DFT results

| Crystal | Symmetry | Functional | Remark | Result |
|---|---|---|---|---|
| Fe3Co4Sn2 | P-3m1 | OFR2 | another spin order may be lower | magnetic moment 13.52 μB/formula unit |
| BaAuBi | P63/mmc | r2SCAN+rVV10 | - | total magnetic moment per formula unit 0.00 μB |
| LiNiFeO3 | R3m | r²SCAN | - | net magnetic moment per f.u. 0.00 μB |
| BaBiO2Cl | Cmcm | HSE06+D3 | - | magnetic moment 0.00 μB/formula unit |
| Hf4Mn2Fe3Co3 | C2/m | GGA-PBEsol | doubtful; another spin order may be lower | net magnetic moment per f.u. 7.14 μB |
| Sc6Ge5Se18 | P-3m1 | r2SCAN+rVV10 | the magnetic order is undecided | total magnetic moment 1.11 μB per formula unit |
| Sr2Al2O5 | Ima2 | r²SCAN | - | magnetic moment 0.00 μB per formula unit |
| Li3BaAlTe4 | I222 | HSEsol | - | net moment 0.00 μB/formula unit |
| KLa3Hf4Sb2Te2O24 | P-3 | r²SCAN | - | magnetic moment 0.00 μB per formula unit |
| Co4ZnGa3 | Im-3m | r²SCAN | - | total magnetic moment 0.00 μB per formula unit |
| Bi2HgO6 | P-31m | r²SCAN | - | net moment 0.00 μB/formula unit |
| β-Li3TaO4 | C2/c | r²SCAN | - | total spin moment per formula unit 0.00 μB |
| CsVF6 | R-3 | r2SCAN+rVV10 | - | total spin moment 0.00 μB/formula unit |
| Fe7Ni | Im-3m | GGA-PBE | - | total spin moment 18.07 μB per formula unit |
| CaMgAsI | R-3m | r2SCAN+rVV10 | - | total magnetic moment per formula unit 0.00 μB |
| Mn3CrSe6 | R-3 | r2SCAN+rVV10 | - | total spin moment 15.0 μB per formula unit |
| ScFePd4Ga2 | P4/mmm | r²SCAN | - | magnetic moment 0.00 μB per formula unit |
| Ba2CaRuSe6 | I4/m | HSE12s | - | magnetic moment per formula unit 0.00 μB |
| Lu3TaO7 | Amm2 | r²SCAN | - | magnetic moment per formula unit 0.00 μB |
| Li2MgF4 | Imma | r2SCAN+U | - | magnetic moment per formula unit 0.00 μB |
| In3S5 | P-1 | r²SCAN | - | magnetic moment 0.00 μB per formula unit |
| CsInSBr2 | Pmc21 | r2SCAN+rVV10 | - | magnetic moment 0.00 μB per formula unit |
| La3YSnSe3 | Pm-3m | r2SCAN+rVV10 | - | net magnetisation 0.00 μB per formula unit |
| La8GaGe2 | C2/m | r²SCAN | - | net moment 2.50 μB/formula unit |